First-principles data

Task: estimate the DFT (r2SCAN) result for trigonal TlAlGeO4 in P31c.
Answer: theoretical bandgap energy 4.39 eV

Q: What does WC give for an Au atom occupying a Rh lattice site (Au_{Rh}) (14-fold site) in rhombohedral Rh3Ga4 in R-3m (1/12 substitution)?
A: The electronic density of states near the Fermi level (within about 0.4 eV) is 0.402 states/eV per atom.

Q: What does DFT (r2SCAN) give for monoclinic Rb2UWSb2O12 in P2?
A: The modulus of rigidity (G) is 21 GPa and the Young's modulus of elasticity is 56 GPa.

Q: What does r2SCAN+U give for monoclinic Gd2Cu(SeO3)4 in P2_1/c?
A: The Curie-Weiss temperature θCW is 0.18 K.

Task: estimate the DFT (r2SCAN) result for rhombohedral SrAu9In2 in R-3m.
Answer: ⟨ε2^inter⟩ (800–2500 nm) 43

Task: estimate the DFT (r2SCAN) result for orthorhombic Mn3Ru in Cmcm.
Answer: elastic tensor component C11 209 GPa, elastic tensor component C12 100 GPa, elastic tensor component C13 83.9 GPa, elastic tensor component C22 220 GPa, elastic tensor component C23 42.9 GPa and elastic tensor component C33 252 GPa

Task: estimate the hybrid DFT (HSE06) result for tetragonal Ba2Cu3O4F2 in I4/mmm.
Answer: maximum absolute local magnetic moment on Cu (atomic-sphere integration) 0.69 μ_B

Task: estimate the DFT (r2SCAN) result for Sc3RhAl3Si2 in P-62m.
Answer: ρ(300 K) 41.0 micro-ohm cm

Q: What does r2SCAN+U give for trigonal KCaCrF6 in P-31c?
A: The in-plane (ab) electron effective mass is 39 m₀.

Task: estimate the SevenNet-l3i5 (machine-learned potential) result for Yb2PdPtSb2 in P-4m2.
Answer: K0 75 GPa

Task: estimate the hybrid DFT (HSE06) result for a Mg vacancy (V_{Mg}) in monoclinic Mg4SnSe6 in Cc (4a (0.15, 0.38, 0.48)) (remark: further charges may be stable).
Answer: trap depth Ec − Et (+2/0) 2.03 eV, trap level Et − Ev (0/-2) 1.15 eV and trap depth Ec − Et (0/-2) 1.53 eV

Q: What does r2SCAN+U give for triclinic Ni2MnSbO6 in P1?
A: The site-projected magnetic moment of Mn is 3.37 μ_B.

Q: What does vdW-DF2 give for B4C in Cm?
A: The isotropic shear modulus is 206 GPa, the isotropic Young's modulus is 474 GPa and the isotropic Poisson ratio ν is 0.151.
Experiment gives B4C (R-3m) a shear modulus of 197.2 GPa (ceramic, ultrasonic velocities), a Young's modulus of 450 GPa (technical ceramic) and a Poisson's ratio of 0.188 (ceramic, initial density 2.5 g/cm3).

Task: estimate the DFT (r2SCAN) result for rhombohedral Ca3Pt7Au2 in R-3m.
Answer: distance between nearest platinum atoms 2.67 Å, distance between the nearest platinum and gold atoms 2.77 Å, distance between the nearest calcium and platinum atoms 3.08 Å and distance between the nearest calcium and gold atoms 3.12 Å

Q: What does r2SCAN and r2SCAN+rVV10 give for defect chalcopyrite cadmium aluminum selenide (remark: signs depend on the cell's orientation)?
A: The r41 is 2.74 pm/V, the r63 is 2.24 pm/V, the r51 is 0.42 pm/V and the r13 is 0.36 pm/V.

Task: estimate the DFT (r2SCAN) result for monoclinic Ba4Ag5Au2 in P2/m.
Answer: distance between nearest silver atoms 2.77 Å, distance between the nearest silver and gold atoms 2.80 Å, distance between the nearest barium and silver atoms 3.34 Å and distance between the nearest barium and gold atoms 3.37 Å

Q: What does r2SCAN+U shifted to the HSE06 gap give for monoclinic NaVSi2O6 in C2/c?
A: The long-wavelength refractive index is 1.72, the optical dielectric constant is 2.95, the RI at 589 nm is 1.74, the Δn(λ → ∞) is 0.060, the optical birefringence at 589 nm is 0.068 and the V-number is 49.

Task: estimate the hybrid DFT (HSE06) result for a B vacancy next to a S atom occupying a N lattice site (V_{B}–S_{N}) in c-boron nitride.
Answer: M_tot (q = +1) 1 μ_B, M_tot (q = -1) 1 μ_B and M_tot (q = -2) 0 μ_B

Task: estimate the MACE-MPA-0 (machine-learned potential) result for a two-dimensional structure of monoclinic SnSb3Te6 in Cm (1 layer thick) (remark: doubtful: it includes the strain energy of another functional's geometry).
Answer: formation energy per atom -0.17 eV atom⁻¹

Q: What does r2SCAN+rVV10 with HSE06 band edges give for an Al atom occupying a Mg lattice site (Al_{Mg}) in monoclinic Mg2HgTe3 in Cc (4a site, fractional coordinates 0, 0.08, 0, growth limit where the defect forms most readily)?
A: The ΔEf(q = +1) with the Fermi energy at the VBM is -0.91 eV and the ΔEf(q = -1) with the Fermi energy at the VBM is 2.85 eV.

Q: What does r2SCAN+rVV10 give for Sn (100) on rhombohedral trifluoride-type AlF3 (11−20) (remark: this method failed a lab check: a work of adhesion's change between two substrates)?
A: The W_sep is 0.29 J/m2, the work of adhesion (lesser of the work of separation and twice the metal surface energy) is 0.29 J/m2 and the equilibrium contact angle is 121 °.

Task: estimate the HSE06 + spin-orbit coupling result for orthorhombic thorium(IV) selenide in Pnma.
Answer: 900 K thermoelectric power (TEP) without doping -15 uV/K

Task: estimate the hybrid DFT (HSE06) result for MgTiPd2Bi2 in I-42d.
Answer: theoretical minimum direct energy gap 0.21 eV, theoretical fundamental gap including spin–orbit effects 0.27 eV and theoretical min. direct gap (incl. SOC) 0.27 eV

Q: What does DFT (r2SCAN) give for BaSr2Ca3 in P4/mmm?
A: The volume per atom is 51.1 Å3/atom.

Q: What does DFT (r2SCAN) give for hexagonal Ba4CaAl5Sn in P-6m2?
A: The lightness in the CIE L*a*b* color space is 77, the CIELAB red-green coordinate a* is 2, the CIELAB b* is 1 and the CIELAB chroma C* is 3.

Q: What does r2SCAN + spin-orbit coupling give for p-type carriers in monoclinic BaSnO2 in P2_1/c?
A: The Seebeck coefficient at 300 K and a carrier concentration of 1e+18 cm⁻³ is 556 uV/K, the Seebeck coefficient at 300 K and a carrier concentration of 1e+19 cm⁻³ is 359 uV/K, the Seebeck coefficient at 300 K and a carrier concentration of 1e+20 cm⁻³ is 169 uV/K and the Seebeck coefficient at 300 K and a carrier concentration of 1e+21 cm⁻³ is 43 uV/K.

Q: What does DFT (r2SCAN) give for SrPr2Sc2O7 in I4/mmm?
A: The EFG Vzz (Sr) is 3.31 ×10²¹ V/m², the EFG asymmetry parameter η at the Sr site is 0.00, the abs(CQ) for Sr is 24.4 MHz, the highest NQR transition frequency for Sr is 4.07 MHz, the EFG Vzz (Sc) is 3.28 ×10²¹ V/m² and the EFG asymmetry parameter η at the Sc site is 0.00.

Q: What does hybrid DFT (HSE06) give for an O atom occupying a N lattice site (O_{N}) (site 2 of 3) in rhombohedral Hf3Zr4N7 in R3 (1/14 substitution) (remark: doubtful: it includes the strain energy of another functional's geometry)?
A: The substitutional energy is -1.21 eV.

Task: estimate the DFT (r2SCAN) result for orthorhombic La4PtAg3 in Pmm2.
Answer: width of the hyperbolic region 0.00 eV and ⟨ε2^inter⟩ (800–2500 nm) 37

Task: estimate the r2SCAN+rVV10 result for an amorphous solid of 5.0% Ga, 25.0% Ge, 70.0% Se by atoms (remark: a learned potential made the glass; its conductivities tend to be high).
Answer: κ_min (Cahill-Pohl, 300 K) 0.26 W/(m K), Cahill–Pohl κ_min(T → ∞) 0.26 W/(m K), longitudinal acoustic velocity 2.19 km/s and S-wave velocity 1.18 km/s

Task: estimate the vdW-DF3-opt2 result for cubic CoGaGe in F-43m.
Answer: volume per atom 14.7 Å3/atom

Q: What does r2SCAN+rVV10 give for melt-quenched amorphous Ge–Te–S (5 at.% Ge, 47 at.% Te and 48 at.% S) (remark: a learned potential made the glass; this method failed its lab check; its conductivities tend to be low)?
A: The κ at 300 K in the Allen-Feldman model is 0.149 W/(m K) and the thermal diffusivity D at T = 300 K is 0.119 mm²/s.